{"formula": "tetragonal NbTaW3", "sg": "I4mm", "xc": "PBEsol+DMFT", "electronic heat capacity coefficient γ [mJ/(mol K²)]": 5.760}
{"formula": "tetragonal CoGa4Sc5", "sg": "P4/mmm", "case": "-2% (001) biaxial strain", "xc": "PBEsol+DMFT", "electronic heat capacity coefficient γ [mJ/(mol K²)]": 18.56}
{"formula": "NiAs-type NbS", "xc": "PBEsol+DMFT", "electronic heat capacity coefficient γ [mJ/(mol K²)]": 3.622}
{"formula": "tetragonal CoGe2IrLu", "sg": "I-4m2", "case": "-1.5% (001) biaxial strain", "xc": "PBEsol+DMFT", "electronic heat capacity coefficient γ [mJ/(mol K²)]": 5.185}